Simulation summary

Crystal & Symmetry & Functional & low-frequency dielectric constant \\
\hline
trigonal manganese(II) hexacyanoferrate(II) & P$\bar{3}$1m & r2SCAN and HSE06 & 7 \\
monoclinic Mo2DyCsO8 & No. 13 & DFT (r2SCAN) & 10 \\
hexagonal GaLa$_{3}$MnSe$_{7}$ & P6$_{3}$ & r2SCAN+rVV10 and HSE06 & 18 \\
La2SiO4(CO3) & P-1 & DFT (r2SCAN) & 13 \\
orthorhombic Fr$_{2}$MgTe$_{2}$ & Ibam & DFT (r2SCAN) & 8 \\
rhombohedral ordered ZnZr$_{0.5}$Ti$_{0.5}$O$_{3}$ & R3 & DFT (PBEsol) & 38 \\